Simulation summary

With r²SCAN, we obtain for CsCuO (P4/mmm) a volume of the unit cell of 71.19 Å³, a number of formula units Z of 1 and a volume per atom of 23.73 Å³.
Calculations on Hg<sub>2</sub>Zn<sub>3</sub>S<sub>3</sub>Se<sub>2</sub> (#160) with PET-OMat-S (machine-learned potential) yield a volume of the unit cell (hexagonal axes) of 724.4 Å³, a number of formula units Z of 3 and a volume per atom of 24.15 Å³.
With rVV10, we obtain for Bi<sub>2</sub>Sb<sub>2</sub>Te<sub>3</sub>S<sub>3</sub> (#6) a volume of the unit cell of 307.2 Å³ and a number of formula units Z of 1.
With r²SCAN, we obtain for CaCoCrWSe<sub>6</sub> (#1) a volume of the unit cell (Z = 8) of 1766 Å³.